Simulation summary

formula & space group & case & method & remark & result \\
\hline
AgAuAl$_{2}$Te$_{4}$ & I$\bar{4}$2m, no. 121 & - & r2SCAN and r2SCAN+rVV10 & signs depend on the cell's orientation & bare electronic contribution to r$_{41}$ 2.86 pm/V; bare electronic contribution to r$_{63}$ 3.07 pm/V \\
K2(PF6)F2 & C2/m & - & r2SCAN shifted to the HSE06 gap & - & n$_{b}$(589 nm) 1.32; RI at 589 nm (vibration direction 22° from a) 1.32; index of refraction at 589 nm for light polarized 46° from the c-axis 1.48 \\
CsCuBr$_{3}$ (cesium tribromocuprate(II)) & C222$_{1}$, no. 20 & (001) surface plane, CsBr termination above Br and, on the other side, Br termination above Cu & r2SCAN+rVV10 & - & average surface energy 0.29 J/m2; E − E$_{VBM}$ of occupied surface states 0.20 eV; average tensile surface stress (τ$_{11}$ + τ$_{22}$)/2 0.1 N/m \\
CoIr$_{3}$ & Cmmm, no. 65 & - & r2SCAN & - & largest sphere-integrated spin magnetisation 2.06 μB \\
Co$_{8}$NiSi$_{4}$B$_{2}$ & I$\bar{4}$2m, no. 121 & - & r2SCAN with spin–orbit coupling & - & orbital moment of Co for c-axis magnetisation 0.021 μB \\
La3IrAg & P-1 & - & r2SCAN & - & Fermi-level density of states g(E$_{F}$) in the presence of SOC 0.89 per eV per atom \\
Hf$_{5}$N$_{2}$ & C2/c, no. 15 & point defect $\mathrm{Be_{i}}$ & r2SCAN & - & binding energy for single-Be insertion -1.26 eV; volume occupied by a single inserted Be atom 9.2 Å3; M$_{tot}$(host cell + one Be atom) − M$_{tot}$(host cell) 0.00 μB \\
Sr$_{5}$Al$_{2}$Sn$_{5}$ & C2/m, no. 12 & - & r2SCAN & - & imaginary part of the interband dielectric function at 3 eV 10; imaginary part of the interband dielectric function at 5 eV 5.4 \\
Pd6SnTe2 & Cm & Ga substituting for Sn, 1 in 4 & r2SCAN+SOC & doubtful: it includes the strain energy of another functional's geometry & substitution energy E$_{sub}$ -0.02 eV \\
ThTe (110)/Si$_{2}$N$_{2}$O (110) stack & - & - & r2SCAN+rVV10 & this method failed a lab check: work of separation & W$_{sep}$ 2.30 J/m2 \\
La2ZnGa7 & P-4m2 & - & r2SCAN & - & unsigned quadrupole coupling constant (QCC) of Zn 12.9 MHz; position of the highest-frequency peak in the zinc NQR spectrum 3.88 MHz \\
MgSb4Te4 & R3m & - & r2SCAN+rVV10 & - & theoretical density 5.84 g cm⁻³; formation energy ΔE$_{cp}$ relative to the most competing phases 75 meV atom⁻¹; cohesive energy of the solid 2.78 eV/atom \\
Zn(H$_{2}$PO$_{2}$)$_{2}$ (zinc phosphinate) & Pmma, no. 51 & - & r2SCAN+rVV10 & - & elastic tensor component C$_{11}$ 68.4 GPa; elastic tensor component C$_{12}$ 26.6 GPa; elastic tensor component C$_{13}$ 20.7 GPa; elastic tensor component C$_{22}$ 95.3 GPa; elastic tensor component C$_{23}$ 15.3 GPa; elastic tensor component C$_{33}$ 36.8 GPa \\
Lu$_{2}$In$_{2}$GaN$_{5}$ & R$\bar{3}$m, no. 166 & - & PBEsol & - & effective mass of electrons 0.14 mₑ \\
amorphous Ti71Zr29 oxide & - & - & r2SCAN+rVV10 & a learned potential made the glass & mass per unit volume 4.43 g cm⁻³ \\
Sn3Si2Ge & Cm & - & GFN1-xTB (tight binding) & - & mean atomic volume 27.5 A^3/atom \\